Calculated properties

At the TPSS level, KSbS<sub>2</sub> (R-3m) shows a unit cell volume (hexagonal axes) of 318.1 Å³ and a number of atoms in the cell of 12.
At the PBEsol level, Cs<sub>2</sub>AgInBr<sub>6</sub> (P4/mmm) shows a unit cell volume of 329.3 Å³, a number of atoms in the cell of 10 and a volume per atom of 32.93 Å³.
At the LDA level, YVO<sub>4</sub> (P4/nbm) shows a unit cell volume of 134.3 Å³ and a number of formula units Z of 2.
At the rVV10 level, GeBi<sub>2</sub>Sb<sub>2</sub>S<sub>7</sub> (P-3m1) shows a unit cell volume of 301.9 Å³ and a number of atoms in the cell of 12.
According to PET-MAD-S 1.6+D3(BJ) (machine-learned potential), BaZnAsF (P4/nmm) has a unit cell volume of 168.5 Å³ and a number of formula units Z of 2.
According to r2SCAN+D3(BJ), C<sub>20</sub>F<sub>18</sub>N<sub>4</sub> (P-1) has a unit cell volume (42 atoms) of 486.3 Å³.
According to SCAN, NaPbLaSn(P2S6)2 (P1) has a unit cell volume (Z = 1) of 462.6 Å³.
At the rigid-ion Morse (force field) level, ZnAl<sub>2</sub>O<sub>4</sub> spinel shows a unit cell volume (56 atoms) of 522.1 Å³.
According to optB86b-vdW, Ni<sub>6</sub>SiSb (P4/mmm) has a unit cell volume of 93.53 Å³ and a number of formula units Z of 1.
At the r2SCAN+rVV10 level, KCu2NbS4 (Ama2) shows a unit cell volume (32 atoms) of 729.0 Å³.
According to PBEsol, Sn4BN3 (Pm-3m) has a unit cell volume (8 atoms) of 110.4 Å³.
At the r2SCAN level, orthorhombic Fe2CuTlSe2S2 (Ccc2) shows a unit cell volume (Z = 4) of 810.9 Å³ and a volume per atom of 25.34 Å³.
According to PBE, ScAgC<sub>2</sub> (P4/nmm) has a unit cell volume of 103.9 Å³ and a number of atoms in the cell of 8.
At the PBE level, CsAlH<sub>4</sub> (I-4m2) (remark: doubtful) shows a unit cell volume (12 atoms) of 240.8 Å³.
At the r2SCAN level, Sr<sub>2</sub>Mg<sub>3</sub>Ga<sub>2</sub> (C2/m) shows a unit cell volume of 383.5 Å³ and a number of atoms in the cell of 14.
According to r2SCAN, Ca5AgO6 (C2/m) has a unit cell volume of 326.9 Å³ and a number of formula units Z of 2.